DFT results

According to DFT-LDA, a freestanding sheet of GeSiO3 (R-3) (2L) has a surface electron affinity of 2.54 eV.
According to PBE+D3(BJ), the (11-20) facet of ordered Mg0.5Cd0.5S (P3m1) (6.2 Å thick film) has a surface electron affinity of 3.64 eV.
At the DFT (PBEsol) level, a freestanding sheet of SnO2 (parallel-stacked bilayer with O directly above non-interfacial O) shows an electron affinity of 6.09 eV.
At the AM05 level, the (11-20) facet of ordered In0.5Sc0.5N (P3m1) (3.5 Å thick film) shows a surface electron affinity of 2.46 eV.
According to DFT-LDA, a sheet of SbGaSe2Te (Cm) (1 layer) (remark: doubtful) has a surface electron affinity of 4.50 eV.